DFT results

Q: What does EAM (force field) give for PtAgCu2 (space group R-3m)?
A: The unit cell volume (hexagonal axes) is 331.6 Å³, the number of formula units Z is 6 and the volume per atom is 13.82 Å³.

Q: What does BLYP give for orthorhombic AlHf$_2$SiGe (space group Imm2)?
A: The unit-cell volume is 183.2 Å³ and the number of formula units Z is 2.

Q: What does r²SCAN give for tetragonal Ag$_3$Pd$_2$ (space group P4/mmm)?
A: The volume of the conventional unit cell is 163.6 Å³ and the number of formula units Z is 2.

Q: What does GGA-PBEsol give for cubic Co$_3$ZrB (space group Pm$\bar{3}$m)?
A: The volume of the unit cell (5 atoms) is 55.95 Å³.